First-principles data

Compound	Space group	Functional	Quasiparticle mass enhancement 1/Z
LaPd3B	Pm-3m	PBEsol+DMFT	1.026